Computed values

PET-OMat-S (machine-learned potential) gives orthorhombic MnFe₅PtCo (space group Amm2, No. 38) a volume of the conventional unit cell (16 atoms) of 198.3 Å³ and a volume per atom of 12.39 Å³. PBEsol predicts that monoclinic Mn₂Fe (space group C2/c, No. 15) has a cell volume V of 121.6 Å³ and a number of atoms in the cell of 12. HSE06 predicts that tetragonal Ta₃Nb₅ (space group P4/mmm, No. 123) has a volume of the unit cell of 143.1 Å³, a number of formula units Z of 1 and a volume per atom of 17.89 Å³. r2SCAN gives tetragonal ScSn₂ (space group I4₁/amd, No. 141) a unit cell volume of 564.5 Å³ and a number of formula units Z of 8.